Within HSE06, LiScPdGe (F$\bar{4}$3m) is found to have a computed min. direct gap of 1.29 eV and a computed E$_g$ (with SOC) of 0.79 eV.
Ba$_2$LaMnSe$_5$ (Cmc2$_1$) was studied in r²SCAN+rVV10, where its net magnetic moment μ equals 0.00 μB per atom.
Immm Sr2PdO3(001) on P-4m2 Si3Ge(210) [diamond structure (310)], fit 2 was studied in r²SCAN+rVV10, where its work of separation equals 1.03 J m⁻², its d$_{min}$ (film–substrate) equals 1.64 Å and its interface dipole (ID) equals -2.42 eV.
Within r²SCAN+U+rVV10, MgV8O20 (Pm) is found to have an E$_{form}$ of -2.34 eV per atom.
The (001) surface of YNiO3 (Pnma) was studied in r2SCAN, where its surface energy γ equals 1.56 J m⁻².
Within r²SCAN+rVV10, ordered Rb$_{0.5}$K$_{0.5}$InCl$_2$ (P2/m) is found to have a V/N of 32.3 Å³/atom.
NpCl$_2$F$_5$ (P$\bar{1}$) was studied in r²SCAN+rVV10, where its density equals 4.44 g cm⁻³.
Within r²SCAN+rVV10, C$_{11}$H$_6$F$_5$NO$_2$ (P$\bar{1}$) is found to have a main component V$_{zz}$ of the EFG tensor at N of -9.55 ×10²¹ V/m², an EFG asymmetry parameter η at the N site of 0.20, a N NQCC (absolute value) of 4.72 MHz and a highest zero-field quadrupole resonance frequency of the N nuclei of 3.77 MHz.